Simulation summary

At the RPA@r2SCAN level, Ni2CuSn (space group P4/mmm, tetragonal) shows a ΔH_f of -0.15 eV/atom.